First-principles data

copper(II) selenite (P2₁/c, #14), at 600 K | r2SCAN+rVV10 | median vg of heat-carrying phonons along the direction of lowest κ 1.4 km s⁻¹ | median phonon lifetime (heat-carrying modes, minimum-κ direction) 7.6 ps
VMn2Fe (F-43m) | r2SCAN | V 3d PDOS per atom integrated over occupied states 3.9 | occupied V 3d band centre relative to EF -2.17 eV | Mn 3d PDOS per atom integrated over occupied states 5.7 | occupied Mn 3d band centre relative to EF -2.60 eV | Fe 3d PDOS per atom integrated over occupied states 6.7 | occupied Fe 3d band centre relative to EF -2.77 eV